Calculated properties

TlScK2Cl6 in R3
functional: PET-MAD-S 1.6+D3(BJ) (machine-learned potential)
volume of the conventional unit cell (hexagonal axes, Z = 6): 1816 Å³
volume per atom: 30.27 Å³

Pd2AgAs in Fm-3m
functional: GAM
volume of the conventional unit cell (16 atoms): 266.4 Å³

Sn2InN in P63/mmc
functional: GGA-PBEsol
volume of the conventional unit cell (8 atoms): 160.7 Å³
volume per atom: 20.09 Å³

Ga2Cu2CaSr in P-3m1
functional: r²SCAN
volume of the conventional unit cell: 132.2 Å³
number of formula units Z: 1

NaSr3Sb2H in Immm
functional: GGA-PBEsol
volume of the conventional unit cell: 401.4 Å³
number of formula units Z: 2
volume per atom: 28.67 Å³

ordered FrLiHgTe0.5Se1.5 in C2
functional: r²SCAN
volume of the conventional unit cell: 622.4 Å³
number of atoms in the cell: 20

Th3RhAl3Si2 in P-62m
functional: r²SCAN
volume of the conventional unit cell: 189.7 Å³
number of atoms in the cell: 9

akimotoite (MgSiO3) in R-3
functional: GGA-PBE
volume of the conventional unit cell (hexagonal axes): 271.9 Å³
number of atoms in the cell: 30
volume per atom: 9.062 Å³

Zr2TeI2 in P-62c
functional: rev-vdW-DF2
volume of the conventional unit cell: 2007 Å³
number of atoms in the cell: 70
volume per atom: 28.67 Å³

Ga2SiSe in I-42d
functional: r²SCAN
volume of the conventional unit cell (16 atoms): 370.1 Å³

MoReTe4 in C2/m
functional: rev-vdW-DF2
volume of the conventional unit cell (Z = 4): 610.5 Å³

Si4CSn3 in Pmm2
functional: PET-OMAD-S (machine-learned potential)
volume of the conventional unit cell (8 atoms): 171.8 Å³